First-principles data

We ran DFT (PBEsol) on Y3AlN in Pm-3m and found that its magnetic moment per formula unit is 0.00 μB.
When TiVSn in I4/mmm is calculated with DFT (r2SCAN), the magnetic moment per formula unit is 0.00 μB.
We ran DFT (r2SCAN) on BaRuO4Br in C2/m and found that its magnetic moment per formula unit is 0.00 μB.
We ran DFT (PBE) on FeAu2Ni in P4/mmm (remark: not the ground state) and found that its magnetic moment per formula unit is 3.8 μB.
We ran r2SCAN+rVV10 on Ag2TcCl6 in Fm-3m and found that its magnetic moment per formula unit is 0.00 μB.
We ran hybrid DFT (HSE06) on Ti3Rh2Ag in P4/mmm (remark: another spin order may be lower) and found that its magnetic moment per formula unit is 2.53 μB.
When CaBe2B2O6 in P1 is calculated with DFT (r2SCAN), the magnetic moment per formula unit is 0.00 μB.
We ran DFT (r2SCAN) on Ti2Co2RhIrSi2 in P-4m2 and found that its magnetic moment per formula unit is 4.0 μB.
When Mn3Al4 in I4/mmm is calculated with revTPSS (remark: the magnetic order is undecided), the magnetic moment per formula unit is 0.50 μB.
When Ba2RuSnO6 in Fm-3m is calculated with r2SCAN+rVV10 (remark: other calculations of this phase find no net moment), the magnetic moment per formula unit is 2.17 μB.
We ran DFT (r2SCAN) on TiW5Ge2 in Pmma and found that its magnetic moment per formula unit is 0.00 μB.
When HoNi4Al in Cmmm is calculated with DFT (r2SCAN) (remark: 4f moments left out), the magnetic moment per formula unit is 0.00 μB.